DFT results

Compound  Space group  Case  Functional  Remark  Result
BaSc2F8  C2/m  (100) surface  r²SCAN  -  valence band maximum below the vacuum level 9.07 eV
O₃Ta₂  R-3  -  r²SCAN  -  volume per atom 13.6 Å³/atom
tetragonal GeO₂  -  Al_Ge-Hᵢ pair  HSE  shallow levels aren't counted  stable charge state for all Fermi levels in the gap 0 e
In4Sn3O12  P1  interstitial In  r2SCAN with HSE06 band edges  further charges may be stable  triple donor level (+2/+3) above E_v 2.67 eV; triple donor level (+2/+3) below E_c 0.08 eV; double donor level (+1/+2) above E_v 2.71 eV; double donor level (+1/+2) below E_c 0.04 eV; donor level (0/+1) above E_v 2.74 eV; donor level (0/+1) below E_c 0.01 eV